Calculations on Pb4(CO3)Cl6·H2O (P2_1/m) with r2SCAN+rVV10 yield a unit cell volume (Z = 2) of 630.7 Å³.
Calculations on InGa3SeS3 (P3m1) with PBE+D3(BJ) yield a unit cell volume of 189.1 Å³ and a number of formula units Z of 1.
Calculations on Be3Ga (P-6m2) with MACE-MPA-0 (machine-learned potential) (remark: doubtful: it relaxed to a cell whose proportions differ from the given one's by over 8%) yield a unit cell volume of 41.28 Å³ and a number of atoms in the cell of 4.
With HSE06 hybrid DFT, we obtain for Lu4C3 (lutetium carbide) (I-43d) a unit cell volume (Z = 4) of 446.0 Å³.
Calculations on LaRh4Hg intermetallic (F-43m) with revTPSS yield a unit cell volume of 419.4 Å³, a number of formula units Z of 4 and a volume per atom of 17.47 Å³.
With PET-OMAD-S+D3(BJ) (machine-learned potential), we obtain for Mg2Ga2S5 (magnesium gallium sulfide) (P-3m1) a unit cell volume (9 atoms) of 171.4 Å³ and a volume per atom of 19.05 Å³.
With BLYP, we obtain for AgTaO3 (silver tantalum oxide) (Pm-3m) a unit cell volume (Z = 1) of 65.34 Å³.
Calculations on Ti3O (titanium oxide) (R-3c) with HSE06 hybrid DFT yield a unit cell volume (hexagonal axes, Z = 6) of 321.5 Å³ and a volume per atom of 13.40 Å³.
Calculations on PdCl2 (P42/mnm) with DFT-LDA yield a unit cell volume of 118.6 Å³, a number of formula units Z of 2 and a volume per atom of 19.76 Å³.
With r2SCAN meta-GGA, we obtain for Ge5Te6 (R-3m) a unit cell volume (hexagonal axes) of 917.4 Å³, a number of formula units Z of 3 and a volume per atom of 27.80 Å³.
With r2SCAN+SOC, we obtain for RuAl6Si2 (P-62m) a unit cell volume (Z = 1) of 141.8 Å³ and a volume per atom of 15.76 Å³.
With WC, we obtain for LuNi4Sn (Cmmm) a unit cell volume (Z = 2) of 173.1 Å³ and a volume per atom of 14.43 Å³.
With HSE06 hybrid DFT, we obtain for LiV6O7 (lithium vanadium oxide) (R-3) a unit cell volume (hexagonal axes) of 402.8 Å³ and a number of formula units Z of 3.
With DFT-LDA, we obtain for BaCa2O3 (Immm) a unit cell volume (Z = 2) of 191.7 Å³ and a volume per atom of 15.98 Å³.
With GFN1-xTB (tight binding), we obtain for WSSe (P-6m2) (remark: doubtful: it relaxed to a cell whose proportions differ from the given one's by over 8%) a unit cell volume (Z = 2) of 107.1 Å³.
Calculations on CdHgTe2 (cadmium mercury telluride) (P3m1) with HSE06 hybrid DFT yield a unit cell volume (4 atoms) of 141.5 Å³ and a volume per atom of 35.37 Å³.
Calculations on RhAsTe (P2_13) with BEEF-vdW yield a unit cell volume (12 atoms) of 247.6 Å³.
With r2SCAN meta-GGA, we obtain for HfZr3Pt4Ga2Bi2 (C2) a unit cell volume (24 atoms) of 510.6 Å³ and a volume per atom of 21.27 Å³.
Calculations on Fe2Co4GaSi (iron cobalt gallium silicide) (R-3m) with r2SCAN meta-GGA yield a unit cell volume (hexagonal axes) of 268.1 Å³ and a number of formula units Z of 3.
Calculations on TaNbN2 (tantalum niobium nitride) (P-62m) with rMS-RPBEl yield a unit cell volume of 129.9 Å³ and a number of formula units Z of 3.
Calculations on FeNiAg2 intermetallic (P4mm) with optPBE-vdW yield a unit cell volume (4 atoms) of 59.52 Å³ and a volume per atom of 14.88 Å³.
With DFT (PBE), we obtain for Cd5S3Se2 (R3m) a unit cell volume (hexagonal axes) of 826.2 Å³ and a number of formula units Z of 3.
With r2SCAN meta-GGA, we obtain for Ba2Rh3Ir intermetallic (R-3m) a unit cell volume (hexagonal axes, 18 atoms) of 365.2 Å³.
With DFT (PBEsol), we obtain for Fe3Co2 intermetallic (P4/mmm) a unit cell volume of 110.1 Å³ and a number of formula units Z of 2.
With r2SCANh, we obtain for Cd8Be8O15Se (C2) a unit cell volume of 692.5 Å³ and a number of atoms in the cell of 64.
With DFT (PBEsol), we obtain for MgLu3N (magnesium lutetium nitride) (Pm-3m) a unit cell volume of 102.6 Å³, a number of formula units Z of 1 and a volume per atom of 20.52 Å³.
Calculations on BaSrZnP2 (barium strontium zinc phosphide) (Cmc2_1) with HSE06 hybrid DFT yield a unit cell volume (20 atoms) of 539.0 Å³.
Calculations on Ga4NP3 (P3m1) with GFN1-xTB (tight binding) yield a unit cell volume (Z = 1) of 162.6 Å³.
With DFT (PBEsol), we obtain for B2 RuNb (Pm-3m) a unit cell volume (Z = 1) of 31.03 Å³.
Calculations on Pb2Zn2S3Te (R3m) with SevenNet-l3i5 (machine-learned potential) yield a unit cell volume (hexagonal axes) of 684.8 Å³ and a number of atoms in the cell of 24.
With DFT (PBE), we obtain for Mg4Cd2P2I5Cl (I4/mmm) a unit cell volume of 781.5 Å³ and a number of atoms in the cell of 28.
With HSE06 hybrid DFT, we obtain for CuAu-ordered Ga2AsP (P-4m2) a unit cell volume of 86.44 Å³ and a number of formula units Z of 1.